First-principles data

Task: estimate the r²SCAN+U result for CoIrAsO6 (P-31c).
Answer: Co magnetic moment 2.60 μ_B, Ir magnetic moment -0.72 μ_B and O magnetic moment -0.11 μ_B

Task: estimate the r²SCAN+U result for Ba2CuMgV2F14 (C2/c, monoclinic).
Answer: Cu magnetic moment -0.75 μ_B and V magnetic moment 1.50 μ_B

Q: What does r2SCAN meta-GGA give for Sc2NbMn5B2 (P4/mbm, tetragonal)?
A: The Sc magnetic moment is -0.34 μ_B, the Nb magnetic moment is -0.93 μ_B and the B magnetic moment is -0.25 μ_B.

Q: What does r2SCAN meta-GGA give for Ba6IrCu (R-3, rhombohedral)?
A: The Ir magnetic moment is 0.03 μ_B and the Cu magnetic moment is -0.04 μ_B.